orthorhombic In6Cu6Y (Immm, No. 71) | DFT-r2SCAN | unit-cell volume (Z = 2): 452.9 Å³
monoclinic ZrSi2N4 (P2_1/m, No. 11) | DFT-r2SCAN | unit-cell volume (Z = 2): 173.5 Å³ | volume per atom: 12.40 Å³
Sc2Rh6B (Fm-3m) | PET-MAD-S 1.6 (machine-learned potential) | unit-cell volume: 508.1 Å³ | number of formula units Z: 4 | volume per atom: 14.11 Å³
chalcopyrite CdGeAs2 | DFT-PBEsol | unit-cell volume (Z = 4): 401.0 Å³
LiSr3SbO6 (R-3c) | SevenNet-l3i5 (machine-learned potential) | unit-cell volume (hexagonal axes): 960.5 Å³ | number of atoms in the cell: 66 | volume per atom: 14.55 Å³
Ag2ZnHfTe4 (P-42m) | DFT-r2SCAN | unit-cell volume (8 atoms): 261.7 Å³
orthorhombic WHfC (Pnma, No. 62) | DFT-PBE | unit-cell volume: 170.1 Å³ | number of atoms in the cell: 12
trigonal CdRbSbBr6 (P312, No. 149) | r2SCAN+SOC | unit-cell volume (9 atoms): 344.8 Å³ | volume per atom: 38.31 Å³